r²SCAN predicts that Li$_{2}$In$_{3}$ (P4/nmm, no. 129) has a magnetic moment of 0.00 μB/formula unit.

GGA-PBE gives Mg$_{4}$Fe$_{7}$Ge$_{6}$ (Im$\bar{3}$m, no. 229) a net moment per formula unit of 9.30 μB.

r²SCAN predicts that SrInRhO$_{4}$ (P2/c, no. 13) has a magnetic moment of 0.00 μB per formula unit.

r²SCAN predicts that Ba$_{5}$Ru$_{8}$O$_{24}$(O$_{2}$)$_{2}$ (C2/m, no. 12) has a total magnetic moment of 2.00 μB/formula unit.

PBE+D4 predicts that CeCuBi (F$\bar{4}$3m, no. 216) (remark: another spin order may be lower) has a net moment of 0.95 μB/formula unit.

r²SCAN predicts that Ir$_{2}$VTe$_{6}$ (C2/m, no. 12) has a total magnetic moment of 0.00 μB per formula unit.

OFR2 predicts that Cs$_{2}$CrF$_{4}$ (I4/mmm, no. 139) (remark: not the ground state) has a magnetic moment of 0.00 μB per formula unit.

HSE predicts that GaGeSiP (R3m, no. 160) has a total spin moment of 0.00 μB per formula unit.

HISS gives FrOsF$_{6}$ (R$\bar{3}$, no. 148) (remark: other calculations of this phase find no net moment) a total magnetic moment per formula unit of 3.00 μB.

r²SCAN gives V$_{3}$Rh$_{5}$ (Amm2, no. 38) a total magnetic moment per formula unit of 0.00 Bohr magnetons.

HSE06+D3 predicts that LaHgI$_{5}$ (C2/m, no. 12) has a magnetic moment of 0.00 μB/formula unit.

vdW-DF3-opt2 predicts that CeCu2Si2 (I4/mmm) (remark: in its own antiferromagnetic order) has a net magnetic moment of 0.00 μB per formula unit.